r²SCAN predicts that LaCu2Au10 (space group Fmmm) has an electrons per atom (filled shells, La 5d) of 2.1, a band centre from the Fermi level (filled shells, La 5d) of -3.59 eV, an electrons per atom (filled shells, La 4f) of 0.2, a band centre from the Fermi level (filled shells, La 4f) of -2.71 eV, an electrons per atom (filled shells, Cu 3d) of 9.8 and a band centre from the Fermi level (filled shells, Cu 3d) of -2.63 eV. r²SCAN gives ZrCoGe (space group Pnma) an electrons per atom (filled shells, Zr 4d) of 3.1, a band centre from the Fermi level (filled shells, Zr 4d) of -2.52 eV, an electrons per atom (filled shells, Co 3d) of 7.9, a band centre from the Fermi level (filled shells, Co 3d) of -2.25 eV, an electrons per atom (filled shells, Ge 4s) of 1.3 and a band centre from the Fermi level (filled shells, Ge 4s) of -9.62 eV.